First-principles data

ZnSnB2O6 (R-3) by r2SCAN meta-GGA -> volume 9.6 Å³ per atom
TlIBr2 (R-3m) by r²SCAN+rVV10 -> field gradient Vzz (Br) 41.0 ×10²¹ V/m², field gradient's asymmetry (Br) 0.00, quadrupole coupling size (Br) 306 MHz, highest NQR line (Br) 153 MHz
C10H8N2O7P2Sn3 (P-1) by r²SCAN+rVV10 -> electron mass (at 4° from a) 1.8 m_e, electron mass (at 14° from the normal to the ac plane) 6.5 m_e, electron mass (at 3° from the normal to the ab plane) 24 m_e
GdSr2O4 (Pbam), at T = 300 K by r2SCAN meta-GGA -> lattice thermal conductivity (a) 4.5 W/(m K), lattice thermal conductivity (b) 4.6 W/(m K), lattice thermal conductivity (c) 7.1 W/(m K)
C32H28F6N8O4Zn (P-1), missing F atom, lattice site 2i, frac. coords [0.5, 1.0, 0.66] by r²SCAN+rVV10 with HSE06 band edges -> zero phonon line (hole capture at charge -1) 3.76 eV, relaxation energy (hole capture at charge -1) 1.04 eV, mean phonon energy (hole capture at charge -1) 123 meV, classical barrier to nonradiative capture (hole capture at charge -1) 1.79 eV, emission peak if radiative (hole capture at charge -1) 2.73 eV, emission width at 300 K (hole capture at charge -1) 0.85 eV
PbBe2S3 (P-3m1) by DFT-LDA (remark: doubtful: it includes the strain energy of another functional's geometry) -> formation energy -0.54 eV per atom
K2MnSe2 (Ibam), at 300 K by r²SCAN+rVV10 -> frequency below which heat is carried (50%) 33 cm-1, frequency below which heat is carried (90%) 97 cm-1
RhNbP2 (Pnma) by r2SCAN meta-GGA -> mean Bader charge (Nb) 1.40 e, mean Bader charge (Rh) -0.20 e, mean Bader charge (P) -0.60 e
Mo2WSe4S2 (P3m1) by r²SCAN and r²SCAN+rVV10 (remark: signs depend on the cell's orientation) -> electrons' part of the Pockels coefficient (r33) -0.77 pm/V, electrons' part of the Pockels coefficient (r22) 0.24 pm/V, electrons' part of the Pockels coefficient (r51) 0.12 pm/V, electrons' part of the Pockels coefficient (r13) 0.04 pm/V
Ba4InSn3 (Pmm2) by r2SCAN meta-GGA -> interband ε2 (3 eV) 12, interband ε2 (5 eV) 5.2
GaAgP2Se6 (P-31c) by r²SCAN+D3(BJ) (remark: doubtful) -> hole mass (harmonic mean over directions) 0.935 m_e
Ba3NiO4 (R-3c) by PET-OMat-S (machine-learned potential) -> volume 19.2 Å³ per atom
TlBr2 (Pnna) by r²SCAN+rVV10 -> elastic constant (C44) 4.9 GPa, elastic constant (C55) 3.6 GPa, elastic constant (C66) 8.0 GPa
ordered Cd0.2Hg0.8S0.2Se0.8 (Imm2) by PET-OMAD-S (machine-learned potential) -> shear modulus (Hill average) 13.61 GPa, Young's modulus (Hill average) 37.53 GPa, Poisson's ratio (Hill average) 0.379, longitudinal speed of sound in a polycrystal 3.050 km/s, transverse speed of sound in a polycrystal 1.347 km/s, elastic Debye temperature 149.2 K
ordered Mg0.25Zn0.75S (I-42m), Zn self-interstitial by r²SCAN with HSE06 band edges -> unpaired electrons (charge +2) 0.00, unpaired electrons (charge +1) 1, unpaired electrons (charge 0) 0.00
Hf2Ni/3C-SiC (001) Schottky junction by r²SCAN with HSE06 band edges (remark: this method failed its lab check) -> electron barrier 0.50 eV, hole barrier 1.72 eV
sodium calcium sulfate (Na2Ca(SO4)2) (C2/c) by diffusion Monte Carlo on cohesion (with LDA's fixed nodes) -> cohesive energy by diffusion Monte Carlo 4.63 eV per atom
In0.5Ga0.5As/In0.25Al0.75As on In0.25Al0.75As(001) by HSE06 + SOC -> electron barrier from the first layer into the second 0.732 eV, hole barrier from the first layer into the second 0.470 eV, computed first layer's gap 0.727 eV, computed second layer's gap 1.93 eV
Ag5Se (P-62m) by r2SCAN meta-GGA -> unscreened plasma energy of free electrons 3.88 eV, least unscreened plasma energy over polarisations 3.35 eV, lowest plasmon 9.78 eV, sunlight absorbed by an opaque piece 48 %, daylight through a 10 nm film 29 %, width of hyperbolic range 0.00 eV
AuAg7F12 (Immm) by r2SCAN meta-GGA -> states at the Fermi level 0.20 per eV per atom
β-Mo2NdRbO8, Zr incorporated on the Nd sublattice by r²SCAN with HSE06 band edges (remark: further charges may be stable; 4f levels left out) -> transition level above valence band (+1/0) 4.32 eV, transition level below conduction band (+1/0) 0.82 eV
PbZnSSe (P3m1) by PET-OMat-S (machine-learned potential) -> bulk modulus 45 GPa
BiNi4Mn4Sb3 (P-43m) by DFT (PBEsol) -> net magnetic moment 1.33 μB per atom
ordered CaSe0.25S0.75 (P2/c) by r2SCAN meta-GGA -> electron mass (at 2° from [101]) 0.42 m_e, electron mass (across that direction) 0.43 m_e
Cu2Pt3 (R-3m) by DFT (PBEsol) -> lowest optical phonon at the zone centre (negative if imaginary) 46.45 cm⁻¹
defect chalcopyrite mercury gallium telluride (I-4) by r²SCAN+rVV10 -> energy above hull 0.0 meV/atom, cohesive energy 2.75 eV/atom, density 6.34 g/cm³, formation energy with spin-orbit coupling -0.349 eV/atom [expt.: density 6.42 g/cm³ (tetragonal defect chalcopyrite type, directly measured density)]
Pt4Co3V2 (C2/m) by r2SCAN meta-GGA -> states at Fermi level with spin-orbit coupling 0.79 per eV per atom, cohesive energy with spin-orbit coupling 5.21 eV/atom
MoW2Ta3 (P4/mmm) by DFT (PBEsol) -> bulk modulus 257 GPa
CoNi2NaO6 (C2/m) by r²SCAN+U -> energy above hull 0.0 meV/atom, density 4.37 g/cm³
Cs2(UO2)2(SO4)3 (P-421m) by r2SCAN meta-GGA -> electrons per atom (filled shells, Cs 5p) 6.0, band centre from the valence band top (filled shells, Cs 5p) -5.74 eV, electrons per atom (filled shells, U 6d) 1.7, band centre from the valence band top (filled shells, U 6d) -3.78 eV, electrons per atom (filled shells, U 5f) 2.6, band centre from the valence band top (filled shells, U 5f) -1.76 eV
Sc2MnO4 (Fd-3m) by r²SCAN+U -> largest atomic moment 4.12 μB, magnetisation 0.00 T, lead of parallel spins over the best other order -6 meV per magnetic atom
CuBaF6 (P-1) by r2SCAN meta-GGA -> formation energy -2.46 eV per atom